First-principles data

| Formula | Space group | Case | Theory | Remark | Result |
|---|---|---|---|---|---|
| Zr3Mo3GeC5 | R3m, rhombohedral | - | GGA-PBEsol | - | ΔE_f -0.56 eV per atom |
| Ca7ZrN6 | Ibam, orthorhombic | - | r²SCAN | - | calculated band-gap energy 1.60 eV |
| BaYCuFeO5 | P4mm, tetragonal | evaluated at temperature T = 600 K | r²SCAN+U | - | 50% thermal conductivity accumulation frequency 70 cm^-1; 90% thermal conductivity accumulation frequency 359 cm^-1 |
| Y5GeBi4 | I4/m, tetragonal | - | r²SCAN+rVV10 | - | mean energy of the filled bismuth 6s states measured from the Fermi level -10.36 eV; Bi 6p PDOS per atom integrated over occupied states 3.8; mean energy of the filled bismuth 6p states measured from the Fermi level -1.81 eV |
| SbInO3 | Cm, monoclinic | - | GGA-PBEsol | doubtful: it relaxed to a cell whose proportions differ from the given one's by over 8% | isotropic aggregate V_P 4.326 km/s; v_t (polycrystal) 2.025 km/s; θ_D from the mean sound velocity 271.1 K |
| MoN | Pm-3m | - | PBEsol+DMFT | - | maximum long-time d-shell magnetic moment in the paramagnetic phase 0.039 μ_B; highest instantaneous on-site magnetic moment of the d electrons 1.703 μ_B; effective mass enhancement 1.114 |
| Ni9SiSb2 | P4/mmm, tetragonal | neutral antimony vacancy, relative to the pure elements, supercell of 48 atoms | SG4 | doubtful: it includes the strain energy of another functional's geometry | formation enthalpy 2.46 eV |
| ordered Ge0.75Sn0.25C | Pm, monoclinic | - | PET-OMAD-S (machine-learned potential) | - | lowest zone-centre optic mode frequency (negative when imaginary) 71.37 cm^-1 |
| Al2S3 | Cc, monoclinic | - | r²SCAN | without LO-TO splitting | maximum zone-center phonon frequency (no LO-TO splitting) 504 cm^-1 |
| Mg4In3 | P6_3/m, hexagonal | - | r²SCAN | - | reflectance at 450 nm 89 %; reflectance at 550 nm 89 %; reflectance at 633 nm 89 %; reflectance at 650 nm 89 % |
| HfTi2Co4As4 | Pm, monoclinic | - | r²SCAN | - | V/N 14.8 Å3/atom |
| AlN | - | [11-20]–[1-100] shear strain: +1.12% | GGA-PBEsol | - | CBM effective mass 0.29 m0 |
| Sc5Zn2Te | I4/mcm, tetragonal | - | r²SCAN | - | V_zz at the Zn nucleus -4.44 ×10²¹ V/m²; quadrupole asymmetry parameter for zinc 0.78; magnitude of C_Q(Zn) 13.1 MHz; max. NQR freq. (Zn) 3.59 MHz; V_zz at the Te nucleus -7.06 ×10²¹ V/m²; quadrupole asymmetry parameter for tellurium 0.00 |
| Ce2TiAlO6 | R-3, rhombohedral | - | HSE | doubtful: it includes the strain energy of another functional's geometry | ΔE_f -3.58 eV per atom |
| CaIn2F8 | C2/m, monoclinic | substitutional zirconium on the indium site | r²SCAN with HSE06 band edges | further charges may be stable | luminescence band width at 300 K for capture of a hole by the defect with charge 0 0.90 eV |
| M-YbTaO4 | - | - | r²SCAN shifted to the HSE06 gap | - | refractive index n (λ → ∞) 1.95; ε_∞ 3.78; 589 nm refractive index 1.97; optical anisotropy Δn in the long-wavelength limit 0.068; birefringence at 589 nm 0.071; constringence 60 |
| Tl3LaPu2Se6 | C2/m, monoclinic | - | r²SCAN+rVV10 | - | Pu 6d PDOS per atom integrated over occupied states 2.0; Pu 5f PDOS per atom integrated over occupied states 5.3; centroid of the occupied Pu 5f PDOS (E_VBM = 0) -0.62 eV; Se 4p PDOS per atom integrated over occupied states 4.5; centroid of the occupied Se 4p PDOS (E_VBM = 0) -2.39 eV |
| Bi3O2Se3 | I4/mmm, tetragonal | - | r²SCAN+SOC | The undoped crystal's own electrons and holes change the coefficient by 10 μV/K or more up to 10¹⁹ per cm³ at 300 K, up to 10²⁰ at 600 K and up to 10²⁰ at 900 K, and the second set's often at heavier doping and lower temperature too. Those values, of which some even have their sign reversed, hang on the gap, and on giving electrons and holes the same relaxation time. r2SCAN usually makes a gap too narrow | intrinsic Seebeck coefficient along the a axis at 300 K -247 μV/K; intrinsic Seebeck coefficient along the a axis at 600 K -143 μV/K; intrinsic Seebeck coefficient along the a axis at 900 K -106 μV/K |
| ZnIn2Se2S2 | P1 | Mg on In's site, site 1a at 0.5 0.49 0.0 | r²SCAN+rVV10 with HSE06 band edges | further charges may be stable | zero-phonon energy for electron capture at a centre of charge 0 1.73 eV; reorganisation energy λ for electron capture by a centre of charge 0 0.48 eV; mean energy of the phonons coupled to electron capture by a center of charge 0 21 meV; Huang–Rhys factor (lower bound) for electron capture in the 0 charge state 22.3; classical activation energy for non-radiative electron capture by a centre of charge 0 0.81 eV; photoluminescence peak energy for radiative recombination of a conduction-band electron with the defect in charge state 0 1.25 eV |
| Sc3AlO | Cmcm | (001) surface, ending in ScAl over Sc | r²SCAN | - | work function φ 3.82 eV |
| Tl3LaAc2Te6 | C2/m | - | r²SCAN+rVV10 | - | calculated E_g^dir 2.00 eV; calculated E_gap with SO coupling 1.30 eV |
| Ga2OF4 | P-1, triclinic | temperature: 300 | HSE | - | lattice contribution to the thermal conductivity at 300 K, maximum over all directions (Boltzmann transport, HSE06) 2.80 W/(m·K); HSE06-BTE average κ_lat at 300 K with no isotope scattering 1.87 W/(m·K); relative contribution of four-phonon processes to the scattering of heat-carrying modes at 300 K, from the Boltzmann transport equation with HSE06 27.0 %; mean free path above which phonons carry half of the heat at 300 K (Boltzmann transport, HSE06) 2.4 nm; BTE-calculated a-axis lattice thermal conductivity κ_L at T = 300 K at the HSE06 level 1.88 W/(m·K); HSE06-BTE κ_l ∥ b at 300 K 1.81 W/(m·K) |
| V12AlSn3 | Pmmm, orthorhombic | - | r²SCAN | - | ρ × λ (worst axis) 53.5 ×10⁻¹⁶ Ω m² |
| BaBe2P2 | P-3m1, trigonal | temperature: 300, grain: 50 | Boltzmann equation in PET-MAD, on a structure that the potential relaxed and DFT didn't | - | fractional contribution of the wave-like channel to κ_ph at T = 300 K from the BTE using a machine-learning potential (MLP) 1.08 %; relative weight of the four-phonon channel in the scattering of phonons that carry heat, from MLIP-based Boltzmann transport at 300 K 4.4 %; MFP below which phonons contribute 50% of κ_lat at 300 K (ML potential, BTE) 28.8 nm; BTE-calculated a-axis lattice thermal conductivity κ_L at T = 300 K using a machine learning potential (MLP) 11.36 W/(m·K); b-axis lattice thermal conductivity at 300 K (machine-learned interatomic potential, phonon BTE) 11.36 W/(m·K); κ_L,c(300 K) from MLIP + phonon BTE 9.39 W/(m·K) |
| SiC2N4 (100) (Pn-3m)/YNiSb (110) (F-43m) stack, coincidence cell 2 | - | - | r²SCAN+rVV10 | - | shortest distance across the interface 1.98 Å |
| C4H14Br2N2NiO6 | P2_1/c, monoclinic | - | r²SCAN+U+rVV10 | - | C 2p PDOS per atom integrated over occupied states 2.3; centroid of the occupied C 2p PDOS (E_VBM = 0) -5.75 eV; O 2p PDOS per atom integrated over occupied states 4.8; centroid of the occupied O 2p PDOS (E_VBM = 0) -3.70 eV; Br 4p PDOS per atom integrated over occupied states 5.7; centroid of the occupied Br 4p PDOS (E_VBM = 0) -0.80 eV |
| LiLaCd2O4 | Cmcm | - | r²SCAN | - | formation energy relative to the convex hull 40 meV atom⁻¹; cohesive energy (E_coh) 4.49 eV per atom; crystal density 6.97 g/cc |
| SrY2Au2 | P4/mbm, tetragonal | - | r²SCAN | - | V/N 27.1 Å3/atom |
| LaLi3Al2 | P6/mmm, hexagonal | - | HSE12s | - | calculated band-gap energy 0.00 eV |
| Na3Tl(PO4)2 | C2/m, monoclinic | - | r²SCAN | - | CBM effective mass 0.81 m0 |
| RbPuV2O8 | C2/m, monoclinic | - | r²SCAN+U | - | V 3d PDOS per atom integrated over occupied states 2.9; centroid of the occupied V 3d PDOS (E_VBM = 0) -3.10 eV; O 2p PDOS per atom integrated over occupied states 4.7; centroid of the occupied O 2p PDOS (E_VBM = 0) -2.20 eV |
| NiBr2 (0001) (R-3m)/MoS2 (0001) (P6_3/mmc) heterointerface | - | - | r²SCAN+rVV10 with HSE06 band edges | - | valence band offset of the film with respect to the substrate -1.52 eV; conduction band offset of the film with respect to the substrate 0.315 eV |